Simulation summary

When K2CrSe3 (C2/c) is calculated with r²SCAN+rVV10, the net magnetization is 0.3 μB/atom.
When Mg6Ag5 (Immm) is calculated with r²SCAN, the n(Ag 4d) per atom summed over filled states is 9.9 and the Ag 4d-band center vs. EF (occupied states) is -5.38 eV.
We ran HSE on the In–Zr complex (In(Hf)–Zr(Hf)) in monoclinic hafnium oxide (P21/c) and found that its total magnetic moment in charge state +1 is 2 μB, its total magnetic moment in charge state 0 is 1 μB and its total magnetic moment in charge state -1 is 0 μB.
We ran r²SCAN+rVV10 on MgInGaSe4 (I-4) and found that its r.m.s. amplitude of thermal vibration of Mg along the c-axis at T = 298 K is 0.131 Å, its rms displacement of Mg perpendicular to c at 298 K is 0.118 Å, its r.m.s. amplitude of thermal vibration of In along the c-axis at T = 298 K is 0.106 Å, its rms displacement of In perpendicular to c at 298 K is 0.120 Å, its r.m.s. amplitude of thermal vibration of Ga along the c-axis at T = 298 K is 0.108 Å and its rms displacement of Ga perpendicular to c at 298 K is 0.107 Å.
When electron transport in CuAu-ordered copper aluminum disulfide is calculated with r²SCAN+SOC, the maximum power factor per unit relaxation time (PF/τ) for Seebeck magnitudes ≥ 100 μV/K at 300 K is 2.9 ×10¹⁰ W/(m K² s) and the maximum power factor per unit relaxation time (PF/τ) for Seebeck magnitudes ≥ 100 μV/K at 600 K is 21 ×10¹⁰ W/(m K² s).
We ran r²SCAN on Ca8Pd2Ag (Cm) and found that its ħω_p is 2.63 eV, its rms electron group velocity at EF is 3.50 ×10⁵ m/s, its figure of merit ρ0λ is 27.1 ×10⁻¹⁶ Ω m², its ωp,min is 2.54 eV, its maximum Drude plasma frequency is 2.73 eV and its ρλ product along the best axis is 25.4 ×10⁻¹⁶ Ω m².
When AlWO4 (C2/m) (at 300 K) is calculated with r²SCAN+U, the lattice thermal conductivity is 32 W/m-K, the κL (isotopically pure) is 33 W/m-K, the polycrystalline lattice thermal conductivity (100 nm grain size) is 17 W/m-K, the thermal diffusivity due to phonons is 11 mm²/s, the CV/V is 2.87 MJ/(m³ K) and the heat-capacity-weighted anharmonic phonon linewidth as a percentage of frequency is 0.87.
We ran HSE06+SOC on the GaAs1−xSbx (x = 0.5625)–ZnxCd1−xSe (x = 0.375) heterointerface, pseudomorphic on InP(110) and found that its VBO (GaAs0.4375Sb0.5625 − Zn0.375Cd0.625Se) is 1.318 eV, its calculated bandgap of GaAs0.4375Sb0.5625 is 0.695 eV and its calculated bandgap of Zn0.375Cd0.625Se is 1.631 eV.
We ran r²SCAN on Ca2CrRuO6 (P21/c) and found that its Curie temperature (Tc) is 397 K, its magnetic transition temperature (MFA) is 551 K, its paramagnetic Curie–Weiss temperature is -570 K and its spin-wave bandwidth is 113 meV.
When tetragonal YSi2(103) deposited on hcp Er(0001) is calculated with r²SCAN+rVV10, the work of separation is 2.54 J/m², the d_min (film–substrate) is 2.77 Å and the V_CPD is 0.90 eV.
When K2MgBr2I2 (I4/mmm) is calculated with GGA-PBEsol, the direction-averaged optical dielectric constant is 3.312, the polarization-averaged long-wavelength refractive index is 1.820 and the signed birefringence (nε − nω) is 0.032.
When F on Se's site in orthorhombic SiSe2 (Ibam) is calculated with DD-RSH-CAM, the (0/+) defect level above the top of the valence band is 1.67 eV, the (0/+) defect level below the bottom of the conduction band is 1.81 eV, the (-/0) defect level above the top of the valence band is 2.38 eV and the (-/0) defect level below the bottom of the conduction band is 1.10 eV.
When Ni3Pd2Pt3 (Pmmm) is calculated with HSE, the calculated band gap Eg is 0.0 eV.
When Fd-3m MgAl2O4(111) on P63/mmc Al5C3N(0001) is calculated with r²SCAN+rVV10, the work of separation is 1.96 J/m², the d_min (film–substrate) is 1.91 Å and the interface dipole is -1.93 eV.
When Pd8GeBi2 (C2/m) is calculated with r²SCAN, the interband imaginary permittivity ε″ at 0.5 eV is 90, the interband imaginary permittivity ε″ at 0.75 eV is 62, the interband imaginary permittivity ε″ at 1 eV is 45, the interband imaginary permittivity ε″ at 1.25 eV is 31, the interband imaginary permittivity ε″ at 1.5 eV is 26 and the interband imaginary permittivity ε″ at 2 eV is 18.
When LaYGa2Al2 (P-3m1) is calculated with PET-OMat-S (machine-learned potential), the lowest q = 0 optical phonon frequency ν_opt (minus sign if imaginary) is 29.68 cm⁻¹.
We ran r²SCAN+SOC on KPt2S3 (R-3m) (remark: The undoped crystal's own electrons and holes change the coefficient by 10 μV/K or more up to 10¹⁸ per cm³ at 900 K, and the second set's often at heavier doping and lower temperature too. Those values hang on the gap, and on giving electrons and holes the same relaxation time. r2SCAN usually makes a gap too narrow. HSE06 gives these bands a gap of 2.03 eV) and found that its intrinsic σ/τ at 900 K is 0.0060 ×10¹⁸ per Ω m s.
We ran r²SCAN on BaSrAuIn (Amm2) and found that its mean atoms-in-molecules (AIM) charge on Ba is 1.16 e, its mean atoms-in-molecules (AIM) charge on Sr is 1.30 e, its mean atoms-in-molecules (AIM) charge on Au is -1.48 e and its mean atoms-in-molecules (AIM) charge on In is -0.98 e.
When amorphous 41.8In2O3·42.6HfO2·15.6SnO2 is calculated with r²SCAN+rVV10 (remark: a learned potential made the glass), the mass density (ρ) is 7.62 g/cc.
We ran GGA-PBEsol on TaPt (Cmcm) and found that its cell volume per atom is 16 Å³ per atom.
We ran r²SCAN+SOC on holes in YWN3 (Ama2) and found that its Seebeck coefficient (1e+18 cm⁻³ doping, 900 K) is 784 uV/K, its Seebeck coefficient (1e+19 cm⁻³ doping, 900 K) is 585 uV/K, its Seebeck coefficient (1e+20 cm⁻³ doping, 900 K) is 387 uV/K and its Seebeck coefficient (1e+21 cm⁻³ doping, 900 K) is 188 uV/K.
We ran r²SCAN on ThZr5Ni2 (Cm) and found that its calculated density is 7.99 g/cc, its E_hull (compound itself excluded from the hull) is 47 meV atom⁻¹, its energy of cohesion is 5.64 eV per atom and its N(EF) is 0.93 per eV per atom.
When thallium substituted for germanium or silicon at the interface of Ge grown on Si(110) (1.59×10¹⁴ per cm²) is calculated with r²SCAN, the substitutional impurity energy in the bulk of the silicon, referenced to the principal interfacial site is 0.31 eV, the E(Si site, 5th atomic layer of Si) − E(main interface site) is 0.30 eV, the dopant energy on the Si lattice site in the third Si atomic layer from the interface, relative to the primary interface site is 0.26 eV, the energy at the substitutional site in the second Si atomic layer relative to the main interface site is 0.25 eV, the E(Si site, 1st atomic layer of Si) − E(main interface site) is 0.17 eV and the E(Ge site, 1st atomic layer of Ge) − E(main interface site) is 0.05 eV.
When the (100) surface of Cu5Al2Si (I4/mmm) (5.6 Å film) is calculated with r²SCAN+D4, the work function φ is 4.6 eV.